{"compound": "tetragonal CuCd2AlS4", "space_group": "No. 82", "method": "Boltzmann equation in r2SCAN", "proportion of κ_L due to wave-like phonon tunnelling at 300 K (Boltzmann equation, r2SCAN) [%]": 1.89, "highest-to-lowest directional ratio of lattice thermal conductivity κ_l at 300 K obtained by solving the BTE with r2SCAN force constants": 1.14, "lattice thermal conductivity along the least conductive direction at 300 K (BTE, r2SCAN) [W m⁻¹ K⁻¹]": 4.96, "⟨Γ/ω⟩ (phonon BTE, r2SCAN, 300 K) [%]": 2.81, "mean κ_lat at T = 300 K obtained by solving the phonon Boltzmann equation with r2SCAN force constants [W m⁻¹ K⁻¹]": 5.41}